Compound; Symmetry; System; Functional; Remark; Result
CsLiHgTe₂; I4̄m2; Va_Cs defect, under the most favorable growth conditions for the defect; r2SCAN+rVV10 with HSE06 band edges; -; "charge-state 0 formation energy (E_F at the VB maximum) 1.22 eV; charge-state -1 formation energy (E_F at the VB maximum) 1.26 eV"
Sr₅CaAg₂; Immm; -; DFT (r2SCAN); -; "shear modulus μ 8.6 GPa; E-modulus 22.1 GPa; ν 0.29; density ρ 3.33 g/cm3; inverse volume compressibility 17.4 GPa; universal elastic anisotropy index 0.86"
Li₆Ni₂O₇; P1̄; -; r2SCAN+U; -; "hole mass along an axis tilted 16° from [11̄1̄] 1.5 m_e; hole mass along an axis tilted 7° from [011̄] 4.0 m_e; hole mass along an axis tilted 15° from [110] 11 m_e"
Rb3TlF6; I4/mmm; -; r2SCAN + SOC; -; "valence-band spin-splitting energy 0.00 meV; valence-band linear Rashba/Dresselhaus spin-splitting coefficient 0.00 eV Å; conduction-electron spin splitting 0.00 meV; spin-splitting parameter α of the conduction band 0.00 eV Å"
Tl₂Mg₃Br₈; C2/m; -; r2SCAN+rVV10; -; computed direct band gap with SOC 3.75 eV
Ag₂MnBr₆; Pnnm; -; r2SCAN+U+rVV10; -; "electric field gradient V_zz at Ag 0.86 ×10²¹ V/m²; (V_xx − V_yy)/V_zz at the Ag site 0.83; electric field gradient V_zz at Mn -1.58 ×10²¹ V/m²; (V_xx − V_yy)/V_zz at the Mn site 0.20; magnitude of C_Q(Mn) 12.6 MHz; highest nuclear quadrupole resonance frequency of manganese 3.75 MHz"
AgPtSbS₃; P2₁2₁2₁; -; DFT (r2SCAN); -; "mean atoms-in-molecules (AIM) charge on Ag 0.44 e; mean atoms-in-molecules (AIM) charge on Pt 0.23 e; mean atoms-in-molecules (AIM) charge on Sb 1.22 e; mean atoms-in-molecules (AIM) charge on S -0.63 e"
Sc2WB6; P6/mmm; -; DFT (r2SCAN); -; "C33 409.5 GPa; C44 243.2 GPa; Poisson's ratio (Hill) 0.135; polycrystalline longitudinal elastic wave velocity v_l 9.140 km s⁻¹; polycrystalline transverse sound velocity 5.938 km s⁻¹; Debye temperature from elastic constants 921.5 K"
PBr₅; Pbcm; (010) slab, slab thickness = 8.8 Å; PBEsol+D3; doubtful: it includes the strain energy of another functional's geometry; surface formation energy 0.1 J/m^2
BaMgGa₂; I4₁/amd; -; r2SCAN+rVV10; -; volume 31 A^3/atom
a-Ge₂₆Te₃₆Se₃₈ (at.%); -; -; r2SCAN+rVV10; "a learned potential made the glass; this method failed its lab check; its conductivities tend to be low"; "k_AF (T = 300 K) 0.127 W/m-K; thermal diffusivity a (T = 300 K) 0.106 mm²/s"
LiNbO3-type ZnTiO₃; R3c; -; r2SCAN+rVV10; -; "shear modulus μ 82 GPa; E-modulus 216 GPa"
CdCl₂; Fdd2; -; HISS+SOC; -; hole effective mass (harmonic mean over directions) 1.230 m_e
Ti3Rh2IrGa3; P-62m; -; DFT (r2SCAN); -; net magnetic moment μ 0.1 μ_B/atom
CaMnFeP2; I-4m2; -; hybrid DFT (HSE06); -; computed single-spin-channel band gap 0.58 eV
Ni5Zn3; Cmmm; -; DFT (r2SCAN); -; net magnetic moment μ 0.1 μ_B/atom